Computed values

| Compound | Space group | Theory | Result |
|---|---|---|---|
| Mo2FeCoIrPt3 | P4mm | DFT-r2SCAN | unit cell volume (Z = 1) 114.6 Å³ |
| ordered In0.5Ga0.5SbP2 | Amm2 | DFT-HSE06 | unit cell volume 343.7 Å³; number of atoms in the cell 16 |
| Rh3CuAl4 | P4/mmm | DFT-HSE06 | unit cell volume (8 atoms) 104.9 Å³ |
| dhcp La | P6_3/mmc | r2SCAN+D3 | unit cell volume 143.4 Å³; number of atoms in the cell 4 |